compound; space group; case; functional; result
AgHg3F7; C2/m; -; r2SCAN; "electron DOS effective mass 0.38 m_e; effective density of states in the conduction band at 300 K 5.9e+18 cm⁻³; energy separation between the two lowest conduction bands 4.01 eV; effective mass of holes 21 m_e; m*_DOS,h 12 m_e; valence-band effective DOS at 300 K 1.1e+21 cm⁻³"
Al5GaSb5As; P1; -; RS-DDH+SOC; computed bandgap energy 1.18 eV
SrCaAuAl; Amm2; (010) surface, 4.4 Å film; r2SCAN; work function 2.32 eV
C5H9NO5Rh; P-1; -; r2SCAN+rVV10; "energy above the hull (EAH) 201 meV/atom; cohesive energy 4.58 eV per atom; calculated density 2.25 g cm⁻³"